First-principles data

Ni2GeSe4 [Pnma]
functional: DFT-HSE06
computed minimum vertical gap between the valence and conduction bands: 1.79 eV

NaCrF<sub>4</sub> [P2<sub>1</sub>/c, No. 14]
functional: DFT-HSE06
computed minimum vertical gap between the valence and conduction bands: 5.38 eV

CaSnO<sub>3</sub> (calcium metastannate) [R-3, No. 148]
functional: r2SCANh
computed minimum vertical gap between the valence and conduction bands: 5.02 eV
calculated density: 5.18 g/cc
ΔE vs. competing phases: 16 meV atom⁻¹
measured: CaSnO3 (perovskite type, Pnma): density = 5.572 g/cm³ (X-ray cell volume)

C<sub>13</sub>H<sub>15</sub>ClN<sub>2</sub>O<sub>4</sub> [P-1, No. 2]
functional: r2SCAN+rVV10
computed minimum vertical gap between the valence and conduction bands: 1.92 eV

MnAm<sub>6</sub>Ge<sub>2</sub>S<sub>14</sub> [P3, No. 143]
functional: DFT-HSE06
computed minimum vertical gap between the valence and conduction bands: 0.64 eV

Li2Ni9Si3O16 [Cm]
functional: DFT-HSE06
computed minimum vertical gap between the valence and conduction bands: 4.44 eV